Ti3Mn3GeSi2 (P-62m) by DFT-r2SCAN -> cell volume V (9 atoms) 132.1 Å³, volume per atom 14.68 Å³
KB2AsO6 (R-3, rhombohedral) by DFT-r2SCAN -> cell volume V (hexagonal axes) 344.2 Å³, number of atoms in the cell 30
Sc2OS2 (P4/nmm, tetragonal) by r²SCAN+D3(BJ) -> cell volume V 170.7 Å³, number of atoms in the cell 10
Ge5OSe4 (I4/mmm, tetragonal) by DFT-PBEsol -> cell volume V 401.0 Å³, number of atoms in the cell 20